Computed values

We ran HSE06 + SOC on mobile holes (h⁺) in SnCdAsP [Cc] and found that its maximum PF/τ at 300 K with a Seebeck coefficient of at least 100 μV/K in magnitude is 7.6 ×10¹⁰ W/(m K² s) and its maximum PF/τ at 600 K with a Seebeck coefficient of at least 100 μV/K in magnitude is 29 ×10¹⁰ W/(m K² s).
We ran r2SCAN + SOC on electron transport in wurtz-stannite HgCu$_{2}$SiS$_{4}$ (remark: The undoped crystal's own electrons and holes change the coefficient by 10 μV/K or more up to 10¹⁸ per cm³ at 900 K, and the second set's often at heavier doping and lower temperature too. Those values hang on the gap, and on giving electrons and holes the same relaxation time. r2SCAN usually makes a gap too narrow. HSE06 gives these bands a gap of 1.64 eV) and found that its max. power factor/τ (T = 300 K) is 1.9 ×10¹⁰ W/(m K² s), its max. power factor/τ (T = 600 K) is 13 ×10¹⁰ W/(m K² s) and its max. power factor/τ (T = 900 K) is 29 ×10¹⁰ W/(m K² s).
We ran r2SCAN + SOC on holes in SmIrSi3 [I4mm] (remark: The undoped crystal's own electrons and holes change the coefficient by 10 μV/K or more up to 10²¹ per cm³ at 300 K, up to 10²¹ at 600 K and up to 10²¹ at 900 K, and the second set's often at heavier doping and lower temperature too. Those values hang on the overlap, and on giving electrons and holes the same relaxation time. In the DFT code and without spin-orbit coupling, HSE06 gives these bands no gap) and found that its max. power factor/τ (T = 300 K) is 0.54 ×10¹⁰ W/(m K² s), its max. power factor/τ (T = 600 K) is 1.1 ×10¹⁰ W/(m K² s) and its max. power factor/τ (T = 900 K) is 1.6 ×10¹⁰ W/(m K² s).
When mobile holes (h⁺) in ordered In$_{0.125}$Ga$_{0.875}$As [F-43m] is calculated with HSE06 + SOC, the max. power factor/τ (T = 300 K) is 7.9 ×10¹⁰ W/(m K² s), the max. power factor/τ (T = 600 K) is 28 ×10¹⁰ W/(m K² s) and the max. power factor/τ (T = 900 K) is 52 ×10¹⁰ W/(m K² s).
When electron transport in SnPtSe$_{4}$ [C2/m] is calculated with HSE06 + SOC, the maximum PF/τ at 300 K with a Seebeck coefficient of at least 100 μV/K in magnitude is 21 ×10¹⁰ W/(m K² s).
When mobile holes (h⁺) in Hf$_{2}$La$_{2}$O$_{5}$S$_{2}$ [I4/mmm] is calculated with HSE06 + SOC, the maximum PF/τ at 300 K with a Seebeck coefficient of at least 100 μV/K in magnitude is 5.1 ×10¹⁰ W/(m K² s).
When holes in fluorite-type SrCl2 [Fm-3m] is calculated with r2SCAN + SOC, the max. power factor/τ (T = 300 K) is 29 ×10¹⁰ W/(m K² s), the max. power factor/τ (T = 600 K) is 67 ×10¹⁰ W/(m K² s) and the max. power factor/τ (T = 900 K) is 100 ×10¹⁰ W/(m K² s).
When electron transport in AlIrFeHf [F-43m] is calculated with r2SCAN + SOC (remark: The undoped crystal's own electrons and holes change the coefficient by 10 μV/K or more up to 10¹⁹ per cm³ at 600 K and up to 10²⁰ at 900 K, and the second set's often at heavier doping and lower temperature too. Those values, of which some even have their sign reversed, hang on the gap, and on giving electrons and holes the same relaxation time. HSE06 gives these bands a gap of 1.40 eV), the max. power factor/τ (T = 300 K) is 44 ×10¹⁰ W/(m K² s), the max. power factor/τ (T = 600 K) is 92 ×10¹⁰ W/(m K² s) and the max. power factor/τ (T = 900 K) is 130 ×10¹⁰ W/(m K² s).
When electron transport in PtSi$_{3}$As$_{2}$ [P1] is calculated with HSE06 + SOC, the max. power factor/τ (T = 300 K) is 13 ×10¹⁰ W/(m K² s), the max. power factor/τ (T = 600 K) is 37 ×10¹⁰ W/(m K² s) and the max. power factor/τ (T = 900 K) is 58 ×10¹⁰ W/(m K² s).
We ran r2SCAN + SOC on mobile holes (h⁺) in Zn$_{2}$SrSb$_{2}$ [P-3m1] (remark: The undoped crystal's own electrons and holes change the coefficient by 10 μV/K or more up to 10²⁰ per cm³ at 300 K, up to 10²⁰ at 600 K and up to 10²⁰ at 900 K, and the second set's often at heavier doping and lower temperature too. Those values, of which some even have their sign reversed, hang on the overlap, and on giving electrons and holes the same relaxation time. r2SCAN can close a real gap. HSE06 gives these bands a gap of 0.13 eV) and found that its max. power factor/τ (T = 300 K) is 2.7 ×10¹⁰ W/(m K² s), its max. power factor/τ (T = 600 K) is 8.1 ×10¹⁰ W/(m K² s) and its max. power factor/τ (T = 900 K) is 15 ×10¹⁰ W/(m K² s).
When mobile holes (h⁺) in monoclinic tungstic oxide [P2$_{1}$/c] is calculated with HSE06 + SOC, the max. power factor/τ (T = 300 K) is 20 ×10¹⁰ W/(m K² s), the max. power factor/τ (T = 600 K) is 50 ×10¹⁰ W/(m K² s) and the max. power factor/τ (T = 900 K) is 67 ×10¹⁰ W/(m K² s).
We ran r2SCAN + SOC on electron transport in Cd(H$_{2}$PO$_{3}$)$_{2}$·H$_{2}$O [P-1] and found that its max. power factor/τ (T = 300 K) is 9.7 ×10¹⁰ W/(m K² s), its max. power factor/τ (T = 600 K) is 18 ×10¹⁰ W/(m K² s) and its max. power factor/τ (T = 900 K) is 23 ×10¹⁰ W/(m K² s).
We ran HSE06 + SOC on electrons in CuMg2InSe4 [Cm] and found that its max. power factor/τ (T = 300 K) is 1.6 ×10¹⁰ W/(m K² s), its max. power factor/τ (T = 600 K) is 4.3 ×10¹⁰ W/(m K² s) and its max. power factor/τ (T = 900 K) is 8.0 ×10¹⁰ W/(m K² s).
We ran r2SCAN + SOC on electrons in RbCuO [I4/mmm] and found that its maximum PF/τ at 300 K with a Seebeck coefficient of at least 100 μV/K in magnitude is 5.4 ×10¹⁰ W/(m K² s).
We ran HSE06 + SOC on electron transport in Ba$_{2}$Ge [Pnma] and found that its maximum PF/τ at 900 K with a Seebeck coefficient of at least 100 μV/K in magnitude is 16 ×10¹⁰ W/(m K² s).
When electron transport in PbC$_{10}$N$_{2}$H$_{8}$Br$_{2}$ [C2/m] is calculated with HSE06 + SOC, the max. power factor/τ (T = 300 K) is 5.5 ×10¹⁰ W/(m K² s), the max. power factor/τ (T = 600 K) is 6.6 ×10¹⁰ W/(m K² s) and the max. power factor/τ (T = 900 K) is 5.7 ×10¹⁰ W/(m K² s).